Hf6GaSb2 (space group P-62m, hexagonal) by DFT-HSE06 -> cell volume per atom 21.2 Å^3/atom
WP2 (space group Cmc21) by DFT-r2SCAN -> shortest P–P bond length 2.16 Å, closest W–P contact distance 2.49 Å
Hf2ZrZn (space group P2/m, monoclinic) by DFT-r2SCAN -> cell volume per atom 20.4 Å^3/atom
LaSc3Te6 (space group P21/m, monoclinic), (10-1) face by DFT-r2SCAN -> surface energy σ 0.46 J/m²